Calculated properties

When LaYS₂ (P4/mmm, no. 123) is calculated with hybrid DFT (HSE06), the lowest optical phonon at the zone centre (negative if imaginary) is 93.34 cm⁻¹.